In2Ga2P3As [Cmm2] was studied in DFT-LDA, where its volume of the unit cell (16 atoms) equals 365.0 Å³ and its volume per atom equals 22.81 Å³.
thallium chloroplatinate [Fm-3m] was studied in DFT (PBEsol), where its volume of the unit cell (Z = 4) equals 912.2 Å³ and its volume per atom equals 25.34 Å³.